DFT results

| compound | space group | functional | result |
|---|---|---|---|
| ZnInVCl₆ | C2 | r2SCAN+U+rVV10 | unit cell volume 464.9 Å³; number of formula units Z 2 |
| Zr₇Se₂S₁₂ | P3̄ | r2SCAN+rVV10 | unit cell volume (Z = 1) 479.2 Å³ |